Calculated properties

Ca4Ag5Au2 (P2/m) / r2SCAN meta-GGA / volume of the unit cell (Z = 1) 260.4 Å³
BaW2O4 (I4_1/amd) / DFT (PBEsol) / volume of the unit cell 351.6 Å³ / number of atoms in the cell 28
Ba2ZnIrO6 (Fm-3m) / r2SCAN meta-GGA / volume of the unit cell 530.8 Å³ / number of atoms in the cell 40
C3H5AuClN (P2_1/m) / r2SCAN+D3(BJ) / volume of the unit cell 264.6 Å³ / number of atoms in the cell 22
AgCu16Hg8Si7Te24S8 (Cm) / r2SCAN+rVV10 / volume of the unit cell (128 atoms) 3245 Å³
KGeP (P3m1) / vdW-DF3-opt1 / volume of the unit cell 74.23 Å³ / number of formula units Z 1
post-perovskite CaRhO3 / DFT (PBEsol) / volume of the unit cell 219.0 Å³ / number of atoms in the cell 20 / volume per atom 10.95 Å³
TiPt2S2Se4 (P3m1) / r2SCAN+D3(BJ)-ATM / volume of the unit cell (Z = 1) 189.7 Å³